double perovskite TiNiLa2O6, at 300 K by r2SCAN+U => a-axis κph within one 100 nm crystallite 2.7 W/m-K, b-axis κph within one 100 nm crystallite 2.5 W/m-K, lattice contribution to the thermal conductivity along c within one grain of size 100 nm 2.7 W/m-K
rhombohedral Co3NiMgO8 in R-3m, at 300 K by r2SCAN+U => a-axis κph within one 100 nm crystallite 15 W/m-K, b-axis κph within one 100 nm crystallite 15 W/m-K, lattice contribution to the thermal conductivity along c within one grain of size 100 nm 5.3 W/m-K
hexagonal Pr3WO9B in P6_3, at 600 K by r²SCAN => a-axis κph within one 100 nm crystallite 1.3 W/m-K, b-axis κph within one 100 nm crystallite 1.3 W/m-K, lattice contribution to the thermal conductivity along c within one grain of size 100 nm 1.4 W/m-K
InGaS3 in P61, at 600 K by r²SCAN => a-axis κph within one 100 nm crystallite 0.99 W/m-K, b-axis κph within one 100 nm crystallite 0.99 W/m-K, lattice contribution to the thermal conductivity along c within one grain of size 100 nm 1.3 W/m-K
YBiO4 in C2/c, at 600 K by r²SCAN => a-axis κph within one 100 nm crystallite 2.2 W/m-K, b-axis κph within one 100 nm crystallite 1.6 W/m-K, lattice contribution to the thermal conductivity along c within one grain of size 100 nm 2.2 W/m-K
monoclinic ZrPbSr2O6 in P2_1/c, at 600 K by r²SCAN => a-axis κph within one 100 nm crystallite 1.9 W/m-K, b-axis κph within one 100 nm crystallite 1.8 W/m-K, lattice contribution to the thermal conductivity along c within one grain of size 100 nm 1.9 W/m-K
rhombohedral YMn3B4O12 in R3, at 600 K by r2SCAN+U => a-axis κph within one 100 nm crystallite 2.3 W/m-K, b-axis κph within one 100 nm crystallite 2.3 W/m-K, lattice contribution to the thermal conductivity along c within one grain of size 100 nm 2.1 W/m-K
monoclinic In2Te2Se in Cc, at 600 K by r2SCAN+rVV10 => a-axis κph within one 100 nm crystallite 0.74 W/m-K, b-axis κph within one 100 nm crystallite 0.53 W/m-K, lattice contribution to the thermal conductivity along c within one grain of size 100 nm 0.75 W/m-K
orthorhombic TaSrO3 in Pnma, at 300 K by r²SCAN (remark: metallic, and in good metals electrons carry most of the heat; the lattice part leaves out scattering by electrons, so may be too high) => a-axis κph within one 100 nm crystallite 5.2 W/m-K, b-axis κph within one 100 nm crystallite 5.4 W/m-K, lattice contribution to the thermal conductivity along c within one grain of size 100 nm 5.2 W/m-K
zinc silicate-V, at 600 K by r²SCAN => a-axis κph within one 100 nm crystallite 2.9 W/m-K, b-axis κph within one 100 nm crystallite 2.6 W/m-K, lattice contribution to the thermal conductivity along c within one grain of size 100 nm 1.9 W/m-K
tetragonal AlGaZnSe4 in I-4, at 300 K by r²SCAN => a-axis κph within one 100 nm crystallite 3.7 W/m-K, b-axis κph within one 100 nm crystallite 3.7 W/m-K, lattice contribution to the thermal conductivity along c within one grain of size 100 nm 4.9 W/m-K
monazite-type yttrium phosphate, at 600 K by r²SCAN => a-axis κph within one 100 nm crystallite 2.1 W/m-K, b-axis κph within one 100 nm crystallite 2.0 W/m-K, lattice contribution to the thermal conductivity along c within one grain of size 100 nm 2.0 W/m-K
hexagonal SnCrO2 in P6_3/mmc, at 600 K by r2SCAN+U (remark: metallic, and in good metals electrons carry most of the heat; the lattice part leaves out scattering by electrons, so may be too high) => a-axis κph within one 100 nm crystallite 11 W/m-K, b-axis κph within one 100 nm crystallite 11 W/m-K, lattice contribution to the thermal conductivity along c within one grain of size 100 nm 3.0 W/m-K
orthorhombic AuK2CsO2 in Pnma, at 300 K by r²SCAN => a-axis κph within one 100 nm crystallite 0.77 W/m-K, b-axis κph within one 100 nm crystallite 0.75 W/m-K, lattice contribution to the thermal conductivity along c within one grain of size 100 nm 0.75 W/m-K
RbCuCl3 in C2/c, at 300 K by r2SCAN+rVV10 => a-axis κph within one 100 nm crystallite 0.49 W/m-K, b-axis κph within one 100 nm crystallite 0.43 W/m-K, lattice contribution to the thermal conductivity along c within one grain of size 100 nm 0.69 W/m-K
demicheleite-(I) (bismuth sulfoiodide), at 300 K by r2SCAN+rVV10 => a-axis κph within one 100 nm crystallite 0.37 W/m-K, b-axis κph within one 100 nm crystallite 2.2 W/m-K, lattice contribution to the thermal conductivity along c within one grain of size 100 nm 0.47 W/m-K